Computed values

hexagonal diamond Si / Tersoff (force field) / volume of the conventional unit cell 80.14 Å³ / number of atoms in the cell 4
CsScSn<sub>2</sub>Te<sub>6</sub> (P1, No. 1) / HSEsol / cell volume 389.5 Å³ / number of atoms in the cell 10 / volume per atom 38.95 Å³
In<sub>4</sub>Ga<sub>2</sub>P<sub>3</sub>Sb<sub>2</sub>As (Cm, No. 8) / PBEsol / unit cell volume 640.0 Å³ / number of formula units Z 2
MoRu<sub>2</sub>RhAl<sub>2</sub> (P4mm, No. 99) / SOGGA / volume of the unit cell 80.68 Å³ / number of atoms in the cell 6
CuAgRb₂Te₂ (P6̄m2) / PET-MAD-S 1.6+D3(BJ) (machine-learned potential) / cell volume (Z = 1) 191.1 Å³
HAlO2 (Pa-3) / PBEsol / cell volume (Z = 4) 108.2 Å³
WMn (Pm-3m, No. 221) / r2SCAN / conventional cell volume 27.74 Å³ / number of atoms in the cell 2 / volume per atom 13.87 Å³
Mo<sub>3</sub>S<sub>5</sub>Te (Cm, No. 8) / MACE-MPA-0+D3(BJ) (machine-learned potential) / unit cell volume (18 atoms) 342.8 Å³ / volume per atom 19.04 Å³